{"compound": "TaNbC2", "space_group": "P4/nmm", "system": "(100) surface, 4.7 Å film", "method": "hybrid DFT (HSE06)", "remark": "doubtful: it includes the strain energy of another functional's geometry", "surface energy [J m-2]": 3.63}
{"compound": "Sc4C2PS", "space_group": "P-6m2", "method": "DFT (r2SCAN)", "electric field gradient Vzz at C [×10²¹ V/m²]": 0.03, "electric field gradient Vzz at P [×10²¹ V/m²]": -8.86, "η of the EFG at P": 0.00, "electric field gradient Vzz at S [×10²¹ V/m²]": 2.10, "η of the EFG at S": 0.00, "magnitude of the S quadrupole coupling constant [MHz]": 3.52}
{"compound": "Y3In3USe8", "space_group": "R-3m", "method": "r2SCAN+rVV10", "energy separation to the next valence band of the same spin [eV]": 0.31}
{"compound": "Cr2CuAs2", "space_group": "P3m1", "method": "r2SCAN+rVV10", "maximum local magnetic moment [μ_B]": 3.21, "saturation magnetisation μ_0M_s [T]": 0.01, "abs((N_↑ − N_↓)/(N_↑ + N_↓)) at EF [%]": 5, "energy change from FM to the most stable non-FM ordering [meV per magnetic atom]": -87}
{"compound": "Sc2RuAl", "space_group": "P4/mmm", "method": "DFT (r2SCAN)", "occupation n_3d per Sc atom": 1.8, "normalized first moment of the occupied Sc 3d projected density of states about EF [eV]": -1.89, "occupation n_4d per Ru atom": 7.5, "normalized first moment of the occupied Ru 4d projected density of states about EF [eV]": -2.08, "occupation n_3p per Al atom": 2.5, "normalized first moment of the occupied Al 3p projected density of states about EF [eV]": -2.28}
{"compound": "SrGaN", "space_group": "P4/nmm", "system": "-3% strain applied along the [100] axis", "method": "mBEEF", "calculated electronic band gap [eV]": 0.00}
{"compound": "Ga0.6875In0.3125As/Al0.1875In0.8125P interface on Ga0.6875In0.3125As(001)", "method": "HSE06 with spin–orbit coupling", "CBO (Al0.1875In0.8125P − Ga0.6875In0.3125As) [eV]": 0.480, "VBO (Ga0.6875In0.3125As − Al0.1875In0.8125P) [eV]": 0.559, "calculated energy gap of Ga0.6875In0.3125As [eV]": 0.793, "calculated energy gap of Al0.1875In0.8125P [eV]": 1.832}
{"compound": "In6S7", "space_group": "P21/m", "method": "DFT (r2SCAN)", "bulk modulus B0 [GPa]": 44}
{"compound": "YIn3Ir4O14", "space_group": "R-3m", "method": "DFT-PBEsol", "bulk modulus B0 [GPa]": 204}
{"compound": "(100)-oriented Ag8In surface", "space_group": "I4/mmm", "system": "terminated by 3 Ag over 3 Ag", "method": "DFT (r2SCAN)", "WF [eV]": 4.14}
{"compound": "BaCu3Zn", "space_group": "P21/m", "method": "DFT (r2SCAN)", "Ba 5d partial density of states at the Fermi level per eV per Ba atom": 0.75, "Cu 3d partial density of states at the Fermi level per eV per Cu atom": 0.084, "Zn 3d partial density of states at the Fermi level per eV per Zn atom": 0.009}
{"compound": "K2Na2VMo3O12", "space_group": "P4mm", "method": "the RPA on the volume (on PBEsol's orbitals)", "RPA equilibrium volume [Å³ per atom]": 11.66}
{"compound": "CuGe2As3", "space_group": "Cc", "method": "r2SCAN+rVV10", "net spin moment [μ_B/atom]": 0.00}
{"compound": "PtAsSe4", "space_group": "C2/m", "method": "r2SCAN+rVV10", "C_abs/V of a small sphere in water (400–700 nm) [μm²/μm³]": 8.4, "C_abs/V of a small sphere in water (700–1350 nm) [μm²/μm³]": 3.7}
{"compound": "MgZnSe2", "space_group": "Cm", "system": "Pr on Zn's site, site 2a at 0.49 0 0.49, in the growth that favours it most", "method": "r2SCAN+rVV10 with HSE06 band edges", "remark": "further charges may be stable", "formation energy ΔEf with the Fermi level at the center of the bandgap [eV]": 1.42}
{"compound": "Ti2AuGa2", "space_group": "P4/mbm", "method": "DFT (r2SCAN)", "remark": "metallic, and in good metals electrons carry most of the heat", "Pugh's ratio B/G": 1.58, "longitudinal elastic wave velocity (vl) [km/s]": 5.32, "sound velocity vT (shear mode) [km/s]": 3.12, "average sound speed v_avg [km/s]": 3.46, "Debye temperature TD [K]": 406, "amorphous limit of the lattice thermal conductivity [W/mK]": 1.0}
{"compound": "tetragonal PdF2", "method": "r2SCAN shifted to the HSE06 gap", "n∞": 1.90, "ε∞": 3.61, "index of refraction at 589 nm": 2.00, "double refraction at long wavelengths": 0.053, "optical birefringence at 589 nm": 0.085, "Abbe number": 11}
{"compound": "Ga0.5Al0.5As/Ga0.0625Al0.9375As interface on In0.5Ga0.5P(001)", "method": "HSE06 with spin–orbit coupling", "CBO (Ga0.0625Al0.9375As − Ga0.5Al0.5As) [eV]": -0.227, "VBO (Ga0.5Al0.5As − Ga0.0625Al0.9375As) [eV]": 0.257, "calculated energy gap of Ga0.5Al0.5As [eV]": 1.953, "calculated energy gap of Ga0.0625Al0.9375As [eV]": 1.982}
{"compound": "Cu2GaAlTe4", "space_group": "I-42m", "method": "r2SCAN+rVV10", "mean onsite force constant of the copper atoms [N/m]": 75, "mean onsite force constant of the gallium atoms [N/m]": 122, "mean onsite force constant of the aluminum atoms [N/m]": 131, "mean onsite force constant of the tellurium atoms [N/m]": 135}
{"compound": "CaPtAl4", "space_group": "Cmcm", "method": "DFT (r2SCAN)", "shear modulus of elasticity [GPa]": 52.3, "Young's modulus of elasticity [GPa]": 130, "Poisson's ratio ν": 0.24, "mass density [g/cc]": 5.08, "inverse volume compressibility [GPa]": 84.0, "universal anisotropy index A^U": 0.46}
{"compound": "Tm2MoSbO8", "space_group": "Cmmm", "method": "r2SCAN+U", "remark": "4f levels left out", "energy above hull (E_hull) [meV per atom]": 72, "mass density [g/cc]": 7.43, "M_tot (excl. 4f) [μB per formula unit]": 0.00, "E_form (SOC) [eV per atom]": -2.784}
{"compound": "Y2Ag3BiS6", "space_group": "C2/m", "method": "DFT (r2SCAN)", "shear modulus of elasticity [GPa]": 15.6, "Young's modulus of elasticity [GPa]": 43.6, "Poisson's ratio ν": 0.39, "mass density [g/cc]": 5.75, "inverse volume compressibility [GPa]": 66.1, "universal anisotropy index A^U": 4.4}
{"compound": "C16H4F10N4", "space_group": "P-1", "method": "r2SCAN+rVV10", "conduction-band effective mass [m_e]": 3.80}
{"compound": "EuIr2Si2", "space_group": "I4/mmm", "method": "B3LYP", "ΔHf [eV per atom]": -0.99}